When Sc6Sn2O [P-3m1] is calculated with r²SCAN, the plasma frequency is 2.34 eV, the rms Fermi velocity is 2.80 ×10⁵ m/s, the resistivity times mean free path is 27.3 ×10⁻¹⁶ Ω m², the lowest plasma frequency is 1.93 eV, the highest plasma frequency is 2.52 eV and the resistivity times mean free path along best axis is 24.6 ×10⁻¹⁶ Ω m². When Sr3Al2Ge2 [Immm] is calculated with r²SCAN, the plasma frequency is 2.32 eV, the rms Fermi velocity is 4.63 ×10⁵ m/s, the resistivity times mean free path is 44.3 ×10⁻¹⁶ Ω m², the lowest plasma frequency is 0.72 eV, the highest plasma frequency is 2.95 eV and the resistivity times mean free path along best axis is 25.3 ×10⁻¹⁶ Ω m². When trigonal Sc<sub>3</sub>ZrC<sub>2</sub>Se<sub>2</sub> [#156] is calculated with r²SCAN, the plasma frequency is 2.83 eV, the rms Fermi velocity is 4.03 ×10⁵ m/s, the resistivity times mean free path is 25.7 ×10⁻¹⁶ Ω m², the lowest plasma frequency is 0.64 eV, the highest plasma frequency is 3.43 eV and the resistivity times mean free path along best axis is 17.6 ×10⁻¹⁶ Ω m².